According to GGA-PBEsol, GaAlPAs [Pmm2] has a unit cell volume of 258.1 Å³ and a number of formula units Z of 3. At the r²SCAN level, Na5TeO6 [C2/m] shows a unit cell volume of 296.9 Å³ and a number of atoms in the cell of 24. At the GGA-PBEsol level, PbSiGe2 [P3m1] shows a cell volume V of 104.2 Å³ and a number of atoms in the cell of 4. According to GGA-PBE, LiCaZr2Pt12 [I4/mmm] has a conventional cell volume of 519.9 Å³ and a number of formula units Z of 2. According to PET-OMAD-S+D3(BJ) (machine-learned potential), HfW2Se8 [P-3m1] (remark: doubtful: it relaxed to a cell whose proportions differ from the given one's by over 8%) has a unit cell volume of 286.5 Å³ and a number of formula units Z of 1. At the MACE-MPA-0 (machine-learned potential) level, PtNiCu3 [Imm2] shows a volume of the unit cell of 125.8 Å³ and a number of atoms in the cell of 10. According to PET-OMat-S (machine-learned potential), o-HfO2 [Pca2_1] has a volume of the conventional unit cell of 135.0 Å³ and a number of atoms in the cell of 12. According to r²SCAN, YNbP2 [R-3m] has a unit cell volume (hexagonal axes, 12 atoms) of 227.6 Å³ and a volume per atom of 18.97 Å³. At the DFT-LDA level, O1-NiO2 [P-3m1] shows a volume of the conventional unit cell of 27.80 Å³, a number of atoms in the cell of 3 and a volume per atom of 9.267 Å³. At the PET-OMat-S (machine-learned potential) level, BaHfSb2 [I4/mmm] shows a unit-cell volume (Z = 4) of 517.0 Å³. At the DFT-LDA level, Sb4AlNAs4 [I-4] shows a unit cell volume of 467.1 Å³, a number of formula units Z of 2 and a volume per atom of 23.36 Å³. At the SevenNet-0 (machine-learned potential) level, Li2CaPH [Cmcm] shows a unit cell volume of 310.4 Å³ and a number of formula units Z of 4. According to MACE-MPA-0 (machine-learned potential), HfAl2Mn3 [P4/mmm] has a unit-cell volume (Z = 1) of 85.47 Å³. According to GGA-PBEsol, Fr2Ga2Bi2O [C2/m] has a volume of the unit cell of 450.2 Å³ and a number of atoms in the cell of 14. According to r2SCAN+rVV10, BaAgInBi2 [I-4m2] has a unit-cell volume of 313.1 Å³ and a number of formula units Z of 2. At the SevenNet-l3i5 (machine-learned potential) level, Mg2CdZnO4 [P4mm] shows a conventional cell volume of 88.42 Å³, a number of formula units Z of 1 and a volume per atom of 11.05 Å³. At the r²SCAN level, WCo2 [P-3m1] (remark: doubtful) shows a volume of the unit cell of 37.85 Å³, a number of formula units Z of 1 and a volume per atom of 12.62 Å³. According to r²SCAN, Ru5Ni2Pt [Cm] has a conventional cell volume (16 atoms) of 209.7 Å³. At the r²SCAN level, YAu2Al4Si [P4/nmm] shows a unit cell volume of 294.7 Å³ and a number of atoms in the cell of 16. At the PET-MAD-S 1.6 (machine-learned potential) level, Ni3Cu3Sn2 [Pm] shows a cell volume V (8 atoms) of 105.1 Å³. According to GGA-PBEsol, TaZr2NbSi4 [Pmmm] has a cell volume of 131.6 Å³ and a number of formula units Z of 1. At the DFT-LDA level, MgZn2S2Se [I-4m2] shows a volume of the unit cell (12 atoms) of 247.0 Å³. According to r²SCAN, CaCu9Ge4 [I4/mcm] has a conventional cell volume of 789.0 Å³, a number of atoms in the cell of 56 and a volume per atom of 14.09 Å³. According to r2SCAN+rVV10, K5Na3Pt4As8 [Amm2] has a unit cell volume (40 atoms) of 874.8 Å³. According to GGA-PBE, CoNiSi2As2 [R3m] has a unit-cell volume (hexagonal axes) of 267.5 Å³ and a number of formula units Z of 3. At the PET-MAD-S 1.6 (machine-learned potential) level, NaInSnF6 [P312] shows a unit cell volume of 165.1 Å³ and a number of atoms in the cell of 9. According to r²SCAN, ZnNbO3F [C2/m] has a unit-cell volume (24 atoms) of 321.4 Å³. According to r²SCAN, TiZrCN [R3m] has a cell volume (hexagonal axes, Z = 3) of 134.8 Å³. According to r²SCAN, ScNiF6 [R-3] has a unit-cell volume (hexagonal axes) of 310.8 Å³ and a number of atoms in the cell of 24. At the PET-OMAD-S (machine-learned potential) level, TiIn3 [I4/mmm] shows a unit cell volume (Z = 2) of 163.7 Å³ and a volume per atom of 20.46 Å³. At the GGA-PBEsol level, WRh5Al4 [P4/mmm] shows a unit cell volume of 133.5 Å³ and a number of atoms in the cell of 10. At the r²SCAN level, Nb2Ge [Pnma] shows a unit cell volume (12 atoms) of 205.4 Å³.